DFT results

r²SCAN predicts that ThSeS (Pnma, orthorhombic) has a volume of the conventional unit cell (Z = 4) of 286.9 Å³ and a volume per atom of 23.91 Å³. r²SCAN gives Co<sub>47</sub>PdGa<sub>16</sub> intermetallic (Fmm2, orthorhombic) a volume of the conventional unit cell of 2949 Å³, a number of formula units Z of 4 and a volume per atom of 11.52 Å³. r²SCAN predicts that MgIrGa intermetallic (Pnma, orthorhombic) has a volume of the conventional unit cell (Z = 4) of 196.4 Å³. r2SCAN+U+rVV10 gives MgCrTi(PO<sub>4</sub>)<sub>3</sub> (R3c, rhombohedral) a volume of the conventional unit cell (hexagonal axes) of 1275 Å³ and a number of formula units Z of 6. GGA-PBEsol gives Ta<sub>3</sub>Mo<sub>5</sub> intermetallic (P4/mmm, tetragonal) a volume of the conventional unit cell of 128.7 Å³ and a number of atoms in the cell of 8. r2SCAN+rVV10 gives TiP<sub>3</sub>N<sub>6</sub> (P2<sub>1</sub>/c, monoclinic) a volume of the conventional unit cell (80 atoms) of 840.0 Å³. r²SCAN gives HfZn2Ge (P4/mmm) a volume of the conventional unit cell of 64.16 Å³ and a number of atoms in the cell of 4. r2SCAN+rVV10 gives Ho<sub>2</sub>CuSb<sub>4</sub> (holmium copper antimonide) (Amm2, orthorhombic) a volume of the conventional unit cell of 372.8 Å³ and a number of atoms in the cell of 14. MACE-MPA-0 (machine-learned potential) gives Ni<sub>3</sub>Sn<sub>2</sub>Sb<sub>2</sub> (nickel tin antimonide) (C2/m, monoclinic) a volume of the conventional unit cell of 261.5 Å³ and a number of formula units Z of 2. r2SCANh predicts that BeCrF<sub>4</sub> (beryllium chromium fluoride) (C2/c, monoclinic) has a volume of the conventional unit cell of 325.9 Å³ and a number of atoms in the cell of 24. LDA gives ZnCu7 (Fm-3m) a volume of the conventional unit cell (32 atoms) of 357.6 Å³. rVV10 predicts that NbMoTe<sub>4</sub> (niobium molybdenum telluride) (Cm, monoclinic) has a volume of the conventional unit cell of 324.7 Å³ and a number of atoms in the cell of 12.